Crystal	Symmetry	System	Method	Remark	Result
MgZn3Se4	I-42m	Li on Zn's site, site 4d at 0 0.5 0.25, in the growth that favours it most	r2SCAN with HSE06 band edges	further charges may be stable	formation energy (charge +1, Fermi level at VBM) 1.47 eV; formation energy (charge 0, Fermi level at VBM) 1.16 eV; formation energy (charge -1, Fermi level at VBM) 1.38 eV
Mo5W2	C2/m, No. 12	-	r2SCAN	-	average Bader volume of W 16.7 Å^3; average Bader volume of Mo 15.3 Å^3